Simulation summary

hexagonal ZnO(10-10)/rhombohedral RhF3(01-12) heterojunction by r2SCAN+rVV10 with HSE06 band edges => VBO (ZnO relative to RhF3) 0.32 eV, CBO (ZnO relative to RhF3) -0.36 eV
HfO2(110) (Pca21)/cubic CdS(110) heterojunction by r2SCAN+rVV10 with HSE06 band edges => VBO (HfO2 relative to CdS) -1.39 eV, CBO (HfO2 relative to CdS) 2.54 eV
cubic CdSe(110)/tetragonal InGaAs2(100) [zincblende (110)] heterojunction by r2SCAN+rVV10 (remark: not checked against measurements) => VBO (CdSe relative to InGaAs2) -0.84 eV, CBO (CdSe relative to InGaAs2) -0.16 eV
orthorhombic GeAsSe(001)/cubic PbSe(100) heterojunction by r2SCAN+rVV10 with HSE06 band edges => VBO (GeAsSe relative to PbSe) -1.32 eV, CBO (GeAsSe relative to PbSe) 0.649 eV
rhombohedral CaPdF6(11-20)/tetragonal PrOCl(001) heterojunction by r2SCAN+rVV10 with HSE06 band edges (remark: 4f levels left out) => VBO (CaPdF6 relative to PrOCl) -2.51 eV, CBO (CaPdF6 relative to PrOCl) -3.97 eV
monoclinic CaAl4O7(100)/monoclinic CaGa4O7(100) heterojunction by r2SCAN+rVV10 with HSE06 band edges => VBO (CaAl4O7 relative to CaGa4O7) -0.218 eV, CBO (CaAl4O7 relative to CaGa4O7) 1.18 eV
trigonal MgBr2(0001)/hexagonal LaSeF(0001) heterojunction by r2SCAN+rVV10 with HSE06 band edges => VBO (MgBr2 relative to LaSeF) -3.27 eV, CBO (MgBr2 relative to LaSeF) -0.260 eV
tetragonal ZnSnSb2(110)/tetragonal CuAlTe2(110) heterojunction, coincidence cell 3 by r2SCAN+rVV10 with dielectric-dependent hybrid r2SCAN band edges (remark: this method missed its lab check) => VBO (ZnSnSb2 relative to CuAlTe2) 0.72 eV, CBO (ZnSnSb2 relative to CuAlTe2) -1.20 eV
rhombohedral KLaS2(0001)/cubic Si(111) heterojunction, coincidence cell 2 by r2SCAN+rVV10 with HSE06 band edges => VBO (KLaS2 relative to Si) -0.0907 eV, CBO (KLaS2 relative to Si) 2.24 eV
hexagonal Na3As(10-11)/tetragonal CuGaS2(103) heterojunction by r2SCAN+rVV10 with HSE06 band edges => VBO (Na3As relative to CuGaS2) 0.874 eV, CBO (Na3As relative to CuGaS2) -0.594 eV
orthorhombic MgSiN2(100)/tetragonal SnO2(100) heterojunction by r2SCAN+rVV10 with HSE06 band edges => VBO (MgSiN2 relative to SnO2) 1.20 eV, CBO (MgSiN2 relative to SnO2) 3.93 eV
tetragonal ZnSiAs2(100)/tetragonal AlGaAs2(001) [zincblende (100)] heterojunction, coincidence cell 4 by r2SCAN+rVV10 with dielectric-dependent hybrid r2SCAN band edges (remark: not checked against measurements) => VBO (ZnSiAs2 relative to AlGaAs2) 0.20 eV, CBO (ZnSiAs2 relative to AlGaAs2) 0.12 eV